DFT results

According to r²SCAN, Cu2UF6 (space group P321) has a cell volume V (9 atoms) of 109.6 Å³.